Simulation summary

self-consistent phonons (a learned potential corrected by r²SCAN, on DFT's structure as the potential relaxed it when warm) run on FeAlSi (I4mm), temperature: 300 finished: static ω_min in the supercell (SCPH, r2SCAN-corrected ML potential, T = 300 K) = 93 cm^-1, lowest static phonon frequency among unit-cell-doubling modes at 300 K from SCPH using an r²SCAN-corrected interatomic potential = 119 cm^-1, lowest static optical phonon frequency at Γ (SCPH, r²SCAN-corrected potential, 300 K) = 271 cm^-1, anharmonicity measure σ including zero-point motion at 300 K from SCPH with an r2SCAN-corrected potential = 0.17, equilibrium volume at 300 K (SCPH, r2SCAN-corrected MLIP) = 12.22 Å^3/atom, vibrational free energy F_vib at T = 300 K (SCPH, r²SCAN-corrected ML potential) = 26.1 meV per atom